Calculated properties

Q: What does rev-vdW-DF2 give for PbTl2C2 [P-3m1]?
A: The unit cell volume (Z = 1) is 96.77 Å³ and the volume per atom is 19.35 Å³.

Task: estimate the PBEsol result for Ni₃Fe [P2/m, No. 10].
Answer: volume of the unit cell (Z = 2) 84.68 Å³ and volume per atom 10.59 Å³